DFT results

| Compound | Symmetry | Case | Theory | Remark | Result |
|---|---|---|---|---|---|
| Mg2ZnIn | P4/mmm | - | DFT-r2SCAN | - | quadrupole coupling size (Zn) 0.355 MHz; highest NQR line (Zn) 0.106 MHz; field gradient Vzz (In) -0.77 ×10²¹ V/m²; field gradient's asymmetry (In) 0.00; quadrupole coupling size (In) 14.5 MHz; highest NQR line (In) 2.41 MHz |
| YMnRuSi2 | I-4m2 | - | DFT-r2SCAN | - | states at the Fermi level per eV per atom of its element (Y 4d) 0.30; states at the Fermi level per eV per atom of its element (Mn 3d) 0.23; states at the Fermi level per eV per atom of its element (Ru 4d) 0.39; states at the Fermi level per eV per atom of its element (Si 3p) 0.11 |
| YCuZnAs2 | P3m1 | holes | r2SCAN + SOC | The undoped crystal's own electrons and holes change the coefficient by 10 μV/K or more up to 10¹⁸ per cm³ at 300 K, up to 10¹⁹ at 600 K and up to 10²⁰ at 900 K, and the second set's often at heavier doping and lower temperature too. Those values hang on the gap, and on giving electrons and holes the same relaxation time. r2SCAN usually makes a gap too narrow. HSE06 gives these bands a gap of 0.37 eV | Seebeck coefficient at 600 K (doping 1e+18 per cm³) 23 μV/K; Seebeck coefficient at 600 K (doping 1e+19 per cm³) 124 μV/K; Seebeck coefficient at 600 K (doping 1e+20 per cm³) 131 μV/K |
| SrAl2O4 | C2 | - | DFT-r2SCAN | - | mean electron effective mass 0.44 m_e |
| CaAgTeF | P4/nmm | - | PET-MAD-S 1.6 (machine-learned potential) | without LO-TO splitting | highest zone-center phonon frequency 268 cm-1 |
| TeBr4 | I41/amd | - | rev-vdW-DF2 | doubtful | hole mass (harmonic mean over directions) 2.486 m_e |
| Li2SrTa2O7 | I4/mmm | - | DFT-r2SCAN | - | field gradient Vzz (Li) 0.23 ×10²¹ V/m²; field gradient's asymmetry (Li) 0.00; quadrupole coupling size (Li) 0.226 MHz; highest NQR line (Li) 0.113 MHz; field gradient Vzz (Sr) 0.33 ×10²¹ V/m²; field gradient's asymmetry (Sr) 0.00 |
| α-As2Se3 | - | uniaxial strain ∥ [001]: -3%, transverse dimensions constant | r2SCAN+rVV10 | - | energy relative to the unstrained cell 6.879 meV/atom; uniaxial stress, positive in tension -2.910 GPa |
| MgIn2Te4 | I-4 | - | PBEsol, with HSE06's band energies | - | acoustic phonons' share of the holes' resistance, to the nearest 5% 10 %; momentum relaxation time of holes 31 fs; hole mobility along c, where the crystal is tetragonal, trigonal or hexagonal 72 cm²/(V s); hole mobility from full matrix elements, along the best axis 86 cm²/(V s); size of the Seebeck coefficient with 10¹⁸ holes per cm³, by that model 450 μV/K; holes' density-of-states mass on HSE06's bands 0.68 mₑ |
| La0.5Zr0.5Ge | Pnma | configurationally random alloy | DFT-r2SCAN | - | mixing energy 111.1 meV/atom; interaction parameter 0.889 eV per shared site; net spin moment 0.00 μB/atom; density 6.80 g/cm³; volume above Vegard's law 1.2 % |
| Ba4Bi3SbO12 | C2/m | - | r2SCAN shifted to the HSE06 gap | - | calculated onset above band gap 0.27 eV; onset of direct absorption at 10 per μm 2.02 eV; direct absorption at 589 nm 12 per μm; efficiency of an ideal solar cell 0.5 μm thick by direct absorption 23.9 % |
| Cr (110) deposited on B-type pentoxide-structured Nb2O5 (111) | - | - | r2SCAN+rVV10 with HSE06 band edges | - | electron barrier 0.376 eV |